Q: What does r2SCAN give for VFeNi6 in P4/mmm?
A: The mean net atomic charge of V from Bader analysis is 1.16 e, the mean net atomic charge of Fe from Bader analysis is 0.55 e and the mean net atomic charge of Ni from Bader analysis is -0.29 e.

Task: estimate the r²SCAN+rVV10 result for orthorhombic BaLa3Se4 in No. 65.
Answer: mean net atomic charge of Ba from Bader analysis 1.26 e, mean net atomic charge of La from Bader analysis 1.59 e and mean net atomic charge of Se from Bader analysis -1.51 e

Q: What does r2SCAN give for ScZrPdPt in F-43m?
A: The mean net atomic charge of Sc from Bader analysis is 1.64 e, the mean net atomic charge of Zr from Bader analysis is 1.68 e, the mean net atomic charge of Pd from Bader analysis is -1.32 e and the mean net atomic charge of Pt from Bader analysis is -1.99 e.

Q: What does r2SCAN give for tetragonal Y4Ir3Au in No. 123?
A: The mean net atomic charge of Y from Bader analysis is 1.70 e, the mean net atomic charge of Ir from Bader analysis is -1.81 e and the mean net atomic charge of Au from Bader analysis is -1.40 e.

Q: What does r2SCAN give for monoclinic zinc oxysulphate in No. 11?
A: The mean net atomic charge of Zn from Bader analysis is 1.44 e, the mean net atomic charge of S from Bader analysis is 4.12 e and the mean net atomic charge of O from Bader analysis is -1.40 e.

Q: What does r2SCAN give for LaRhN3 in Cmmm?
A: The mean net atomic charge of La from Bader analysis is 1.85 e, the mean net atomic charge of Rh from Bader analysis is 0.55 e and the mean net atomic charge of N from Bader analysis is -0.80 e.

Task: estimate the r2SCAN result for orthorhombic Li5Sr2Ag5 in No. 47.
Answer: mean net atomic charge of Li from Bader analysis 0.85 e, mean net atomic charge of Sr from Bader analysis 1.28 e and mean net atomic charge of Ag from Bader analysis -1.36 e

Q: What does r²SCAN+U give for trigonal MnBPO4(OH)2 in No. 154?
A: The mean net atomic charge of Mn from Bader analysis is 1.62 e, the mean net atomic charge of H from Bader analysis is 0.63 e, the mean net atomic charge of B from Bader analysis is 2.45 e, the mean net atomic charge of P from Bader analysis is 3.89 e and the mean net atomic charge of O from Bader analysis is -1.54 e.

Q: What does r2SCAN give for monoclinic CaFeIrC2 in No. 8?
A: The mean net atomic charge of Ca from Bader analysis is 1.44 e, the mean net atomic charge of Fe from Bader analysis is 0.61 e, the mean net atomic charge of Ir from Bader analysis is -0.02 e and the mean net atomic charge of C from Bader analysis is -1.02 e.

Task: estimate the r2SCAN result for orthorhombic Y2Pd3 in No. 64.
Answer: mean net atomic charge of Y from Bader analysis 1.67 e and mean net atomic charge of Pd from Bader analysis -1.11 e

Task: estimate the r2SCAN result for rhombohedral In2Sn5 in No. 166.
Answer: mean net atomic charge of In from Bader analysis 0.12 e and mean net atomic charge of Sn from Bader analysis -0.05 e

Q: What does r2SCAN give for CaFe5P3 in Cmcm?
A: The mean net atomic charge of Ca from Bader analysis is 1.42 e, the mean net atomic charge of Fe from Bader analysis is 0.37 e and the mean net atomic charge of P from Bader analysis is -1.09 e.

Task: estimate the r2SCAN result for orthorhombic IrAl2 in No. 62.
Answer: mean net atomic charge of Ir from Bader analysis -3.99 e and mean net atomic charge of Al from Bader analysis 2.00 e

Task: estimate the r2SCAN result for CsHg(NO3)Cl2 in P63/mmc.
Answer: mean net atomic charge of Cs from Bader analysis 0.90 e, mean net atomic charge of Hg from Bader analysis 0.95 e, mean net atomic charge of N from Bader analysis 0.88 e, mean net atomic charge of Cl from Bader analysis -0.50 e and mean net atomic charge of O from Bader analysis -0.58 e

Task: estimate the r²SCAN+rVV10 result for orthorhombic SrSnTe3 in No. 62.
Answer: mean net atomic charge of Sr from Bader analysis 1.48 e, mean net atomic charge of Sn from Bader analysis 0.77 e and mean net atomic charge of Te from Bader analysis -0.75 e

Q: What does r2SCAN give for orthorhombic Mg8In3Sn2 in No. 65?
A: The mean net atomic charge of Mg from Bader analysis is 1.47 e, the mean net atomic charge of In from Bader analysis is -2.00 e and the mean net atomic charge of Sn from Bader analysis is -2.86 e.

Q: What does r²SCAN+U give for cubic Ca2Fe2O7 in No. 227?
A: The mean net atomic charge of Ca from Bader analysis is 1.59 e, the mean net atomic charge of Fe from Bader analysis is 2.02 e and the mean net atomic charge of O from Bader analysis is -1.03 e.

Task: estimate the r2SCAN result for tetragonal ZrVAg in No. 129.
Answer: mean net atomic charge of Zr from Bader analysis 0.78 e, mean net atomic charge of V from Bader analysis -0.28 e and mean net atomic charge of Ag from Bader analysis -0.50 e

Q: What does r2SCAN give for Ag2Sc2NpS6 in C2/m?
A: The mean net atomic charge of Ag from Bader analysis is 0.48 e, the mean net atomic charge of Sc from Bader analysis is 1.88 e, the mean net atomic charge of Np from Bader analysis is 2.00 e and the mean net atomic charge of S from Bader analysis is -1.12 e.

Q: What does r²SCAN+rVV10 give for Cs2RbAgCl4 in Cmcm?
A: The mean net atomic charge of Cs from Bader analysis is 0.84 e, the mean net atomic charge of Rb from Bader analysis is 0.88 e, the mean net atomic charge of Ag from Bader analysis is 0.53 e and the mean net atomic charge of Cl from Bader analysis is -0.77 e.

Q: What does r2SCAN give for hexagonal Sc3PdAuIn3 in No. 174?
A: The mean net atomic charge of Sc from Bader analysis is 1.56 e, the mean net atomic charge of Pd from Bader analysis is -1.58 e, the mean net atomic charge of Au from Bader analysis is -1.64 e and the mean net atomic charge of In from Bader analysis is -0.48 e.

Task: estimate the r2SCAN result for monoclinic Sr2ZnPoO6 in No. 12.
Answer: mean net atomic charge of Sr from Bader analysis 1.64 e, mean net atomic charge of Zn from Bader analysis 1.44 e, mean net atomic charge of Po from Bader analysis 2.94 e and mean net atomic charge of O from Bader analysis -1.28 e

Q: What does r2SCAN give for orthorhombic Na2HgF6 in No. 58?
A: The mean net atomic charge of Na from Bader analysis is 0.91 e, the mean net atomic charge of Hg from Bader analysis is 1.81 e and the mean net atomic charge of F from Bader analysis is -0.61 e.

Task: estimate the r2SCAN result for Er4YAl15 in R-3m.
Answer: mean net atomic charge of Er from Bader analysis 1.17 e, mean net atomic charge of Y from Bader analysis 1.32 e and mean net atomic charge of Al from Bader analysis -0.40 e

Q: What does r2SCAN give for orthorhombic TbBS3 in No. 33?
A: The mean net atomic charge of Tb from Bader analysis is 2.00 e, the mean net atomic charge of B from Bader analysis is 1.78 e and the mean net atomic charge of S from Bader analysis is -1.26 e.

Q: What does r2SCAN give for orthorhombic CaGa in No. 62?
A: The mean net atomic charge of Ca from Bader analysis is 1.35 e and the mean net atomic charge of Ga from Bader analysis is -1.35 e.

Task: estimate the r²SCAN+rVV10 result for monoclinic gallium chloride in No. 12.
Answer: mean net atomic charge of Ga from Bader analysis 1.64 e and mean net atomic charge of Cl from Bader analysis -0.55 e

Task: estimate the r²SCAN+rVV10 result for La6P2TeSe3 in C2/m.
Answer: mean net atomic charge of La from Bader analysis 1.59 e, mean net atomic charge of P from Bader analysis -1.90 e, mean net atomic charge of Te from Bader analysis -1.37 e and mean net atomic charge of Se from Bader analysis -1.46 e

Task: estimate the r2SCAN result for Zr2TiRh4As4 in Pm.
Answer: mean net atomic charge of Zr from Bader analysis 1.69 e, mean net atomic charge of Ti from Bader analysis 1.44 e, mean net atomic charge of Rh from Bader analysis -0.62 e and mean net atomic charge of As from Bader analysis -0.58 e

Task: estimate the r2SCAN result for Pt5CuAg2 in I4/mmm.
Answer: mean net atomic charge of Pt from Bader analysis -0.19 e, mean net atomic charge of Cu from Bader analysis 0.51 e and mean net atomic charge of Ag from Bader analysis 0.23 e

Q: What does r²SCAN+rVV10 give for monoclinic C16H12CuN8 in No. 15?
A: The mean net atomic charge of Cu from Bader analysis is 1.23 e, the mean net atomic charge of C from Bader analysis is 0.57 e, the mean net atomic charge of N from Bader analysis is -1.41 e and the mean net atomic charge of H from Bader analysis is 0.08 e.

Task: estimate the r²SCAN+rVV10 result for CsTl3Te2 in Immm.
Answer: mean net atomic charge of Cs from Bader analysis 0.75 e, mean net atomic charge of Tl from Bader analysis 0.33 e and mean net atomic charge of Te from Bader analysis -0.87 e